Simulation summary

VNbMoP<sub>3</sub> in R3 by TM => mean density of states in a window of roughly ±0.2 eV centred on E<sub>F</sub> 0.498 states/eV per atom
V<sub>2</sub>MoO<sub>6</sub> in P-31m, in the Ta<sub>2</sub>MoO<sub>6</sub> lattice by vdW-DF2 (remark: doubtful: the average over energy may be far from the value at the Fermi level itself, and can even change the other way) => mean density of states in a window of roughly ±0.2 eV centred on E<sub>F</sub> 0.515 states/eV per atom
ZrPt<sub>2</sub>Se<sub>4</sub>Te<sub>2</sub> in Cm by vdW-DF-C09 => mean density of states in a window of roughly ±0.2 eV centred on E<sub>F</sub> 0.202 states/eV per atom
ordered Mg<sub>0.25</sub>Cd<sub>0.5</sub>Zn<sub>0.25</sub> in Fm-3m by DFT (LDA) => mean density of states in a window of roughly ±0.2 eV centred on E<sub>F</sub> 0.302 states/eV per atom, average band velocity magnitude at E<sub>F</sub> 13.98 10⁵ m/s
HfRu<sub>3</sub>C in Pm-3m, +1.6% (110) biaxial strain, out-of-plane dimension fixed by BLYP => mean density of states in a window of roughly ±0.2 eV centred on E<sub>F</sub> 0.322 states/eV per atom
Mn4NiC2As in P-6m2 by BEEF-vdW => mean density of states in a window of roughly ±0.2 eV centred on E<sub>F</sub> 0.596 states/eV per atom, electron spin polarization in an energy window around E<sub>F</sub> -43.71 %, highest spin magnetic moment among all atomic sites 2.413 Bohr magnetons
Lu<sub>3</sub>NiGa<sub>2</sub>Zn<sub>3</sub> in P-62m by DFT-PBEsol => mean density of states in a window of roughly ±0.2 eV centred on E<sub>F</sub> 0.628 states/eV per atom
Ti<sub>4</sub>Nb<sub>5</sub> in P-3m1 by DFT (r2SCAN) => mean density of states in a window of roughly ±0.2 eV centred on E<sub>F</sub> 1.809 states/eV per atom
SrCaIrGaO<sub>6</sub> in Cm, uniaxial strain ∥ [001]: -1% by DFT-PBEsol (remark: doubtful: two programs disagree under PBEsol) => mean density of states in a window of roughly ±0.2 eV centred on E<sub>F</sub> 0.524 states/eV per atom, electron spin polarization in an energy window around E<sub>F</sub> -33.36 %
LaYCo in Immm, +1.6% uniaxial strain along [100], other dimensions held by r2SCAN+rVV10 => mean density of states in a window of roughly ±0.2 eV centred on E<sub>F</sub> 0.859 states/eV per atom, energy relative to the unstrained structure 1.952 meV per atom, uniaxial stress σ (positive in tension) 1.435 GPa
Nb<sub>2</sub>NiPt in P2/m, (001) biaxial strain, ε = +1.5% by DFT (LDA) => mean density of states in a window of roughly ±0.2 eV centred on E<sub>F</sub> 0.992 states/eV per atom
LaFe in R-3m, (11-20) surface, 3.9 Å film by DFT (r2SCAN) => mean density of states in a window of roughly ±0.2 eV centred on E<sub>F</sub> 0.874 states/eV per atom, electron spin polarization in an energy window around E<sub>F</sub> -22.32 %, highest spin magnetic moment among all atomic sites 2.543 Bohr magnetons